Simulation summary

spinel CdAl$_2$O$_4$ by r2SCAN → unit cell volume 587.4 Å³, number of formula units Z 8
Sc$_4$CoPd$_2$Zn in R-3m, No. 166 by HISS+SOC (remark: doubtful: the cells may be in different spin or electronic states, so their differences needn't come from the stated change) → unit cell volume (hexagonal axes) 423.9 Å³, number of formula units Z 3
ThSiO$_4$ in I4$_1$/amd, No. 141 by r2SCAN → unit cell volume (Z = 4) 323.8 Å³, volume per atom 13.49 Å³
AlAg in R-3m, No. 166 by PBE → unit cell volume (hexagonal axes, Z = 3) 101.8 Å³, volume per atom 16.97 Å³
PBr$_3$ in Pnma, No. 62 by r2SCAN+rVV10 → unit cell volume (16 atoms) 505.1 Å³
Ag$_3$Zn$_3$CdSn in Pmm2, No. 25 by PBE → unit cell volume 151.9 Å³, number of atoms in the cell 8
pyrite FeS2 in Pa-3 by LDA → unit cell volume (Z = 4) 147.6 Å³
Zr$_2$VWCo$_2$Si$_4$ in C222, No. 21 by r2SCAN → unit cell volume (Z = 2) 299.5 Å³
GdInO$_2$ in C2/m, No. 12 by r2SCAN → unit cell volume 2610 Å³, number of formula units Z 40
4H hexagonal Ag by HSE06 → unit cell volume (4 atoms) 71.02 Å³, volume per atom 17.76 Å³
BiNbO$_4$ in Cmc2$_1$, No. 36 by PBEsol → unit cell volume (24 atoms) 329.4 Å³
Hg$_4$SnSe$_5$ in I4/mmm, No. 139 by r2SCAN → unit cell volume 484.3 Å³, number of atoms in the cell 20
Fe$_2$Mn in Immm, No. 71 by MEAM (force field) (remark: not the ground state) → unit cell volume (Z = 2) 72.02 Å³
Al$_3$Ge$_2$ in P4/mbm, No. 127 by PBE → unit cell volume (10 atoms) 182.1 Å³
Pt$_3$NiSe$_8$ in R-3m, No. 166 by GFN1-xTB (tight binding) → unit cell volume (hexagonal axes) 639.2 Å³, number of atoms in the cell 36
Th$_5$CdAs$_2$Se$_2$ in R-3m, No. 166 by r2SCAN+rVV10 → unit cell volume (hexagonal axes) 823.5 Å³, number of formula units Z 3